Calculated properties

trigonal AlSiCN (P3m1), uniaxially strained by -1.6% along [11-20] / PBEsol on HSE06 bands with spin–orbit coupling / electron mobility (directional average, 300 K): 511.1 cm²/(V s) / longitudinal electron mobility (parallel to stress, 300 K): 462.2 cm²/(V s) / average electron mobility perpendicular to the stress at 300 K: 535.6 cm²/(V s) / directionally averaged hole mobility at 300 K: 144.1 cm²/(V s) / hole mobility along the stress direction at 300 K: 319.3 cm²/(V s)
CsNaMg2P2 (P4mm) / PBEsol on HSE06 bands with spin–orbit coupling / electron mobility (directional average, 300 K): 175.1 cm²/(V s) / μe,ab (300 K): 188.8 cm²/(V s) / 300 K electron mobility along the crystallographic c-axis: 147.5 cm²/(V s) / directionally averaged hole mobility at 300 K: 12.47 cm²/(V s) / in-plane (ab) hole mobility at 300 K: 16.36 cm²/(V s) / mobility of holes in the c direction at 300 K: 4.692 cm²/(V s)